Simulation summary

formula; functional; remark; Cahill-Pohl lower limit to the thermal conductivity at room temperature [W/mK]; Cahill–Pohl κ_min(T → ∞) [W/mK]; longitudinal elastic wave speed [km s⁻¹]; transverse acoustic velocity [km s⁻¹]
non-crystalline Ta0.87La0.07Hf0.06O2.4; r2SCAN+rVV10; a learned potential made the glass; 0.74; 0.79; 3.84; 2.14